Calculated properties

- Ag2Cd3P10 (R3m): r2SCAN shifted to the HSE06 gap refractive index at long wavelengths 3.25, electronic permittivity 10.6, refractive index at 589 nm 3.92, birefringence at long wavelengths 0.032, birefringence at 589 nm 0.081, onset of direct absorption at 1 per μm 1.71 eV
- Be₂Sn₂AsP₃ (No. 5): r²SCAN (remark: signs depend on the cell's orientation) ions' part of the Pockels coefficient (r61) -0.03 pm/V, ions' part of the Pockels coefficient (r43) 0.30 pm/V, ions' part of the Pockels coefficient (r41) -0.15 pm/V, ions' part of the Pockels coefficient (r32) 0.43 pm/V, ions' part of the Pockels coefficient (r12) -0.29 pm/V, ions' part of the Pockels coefficient (r52) 0.27 pm/V